Computed values

formula & symmetry & system & functional & remark & result \\
\hline
chalcopyrite Ga2AsP & I-42d & - & DFT-r2SCAN & - & average electron effective mass 0.18 mₑ \\
2H-MoS2 & P63/mmc & vacant Mo site neighboring a P dopant on a S site & DFT-HSE06 & P_S–v_Mo(-1) can rearrange into a lower defect; P_S–v_Mo can rearrange into a lower defect & association energy for E_F = E_v + E_g/2 (> 0 is attractive) 0.91 eV \\
CaLaAgGe & F-43m & - & DFT-r2SCAN & - & density of electronic states at ε_F 0.30 per eV per atom \\
NiTiF6 & R-3 & at 300 K & r2SCAN+U & - & upper cut-off frequency enclosing 50% of the integrated spectral thermal conductivity κ(ω) for 100 nm grains 84 cm-1; upper cut-off frequency enclosing 90% of the integrated spectral thermal conductivity κ(ω) for 100 nm grains 261 cm-1 \\
Ba2InGaO5 & Imma & - & DFT-r2SCAN & - & shear modulus μ 54 GPa; Young's modulus 139 GPa \\
Ba2LuRuO6 & Fm-3m & - & DFT-r2SCAN & without LO-TO splitting & top zone-centre optical mode 763 cm-1 \\
Zr2Br3ClI4 & P1 & - & r2SCAN+D3(BJ) & - & ΔE_f -1.62 eV/atom \\
Pd2Bi & Cmc21 & - & DFT-r2SCAN & - & volume per atom 19.0 A^3/atom \\
AlPSe3 & C2/m & neutral vacant Se site (next to 2 Al and 1 P), vs. pure elements, 30 atoms/cell & rVV10 & doubtful & defect formation energy 1.55 eV \\
Na3Sc3TiTe8 & R-3m & - & r2SCAN+rVV10 & - & ΔE_f -1.26 eV/atom \\
Ba2CaNbO6 & Fm-3m & - & DFT-r2SCAN & - & site-resolved magnetic moment (Nb) -0.04 μ_B; site-resolved magnetic moment (O) 0.17 μ_B \\
NbV2Fe3 & P4/mmm & - & DFT-r2SCAN & - & magnetic polarization J 0.44 T; degree of spin polarisation at the Fermi energy 15 % \\
rhombohedral YOF(0001)/cubic Ni(111) interface & - & - & r2SCAN+rVV10 & this method missed its lab check & film k-value (static, out-of-plane) 11.3 \\
Zr4Zn2N & Fd-3m & neutral Zn vacancy, Zn-rich & DFT-r2SCAN & - & defect formation energy 1.51 eV \\
Hf2Co2Sn & Cmmm & - & DFT-r2SCAN & - & N(E_F) including spin-orbit coupling 0.57 per eV per atom \\
Ti4SnPN2 & P-6m2 & (11-20)-oriented surface, 6.2 Å thick layer & DFT-PBEsol & - & WF 3.78 eV \\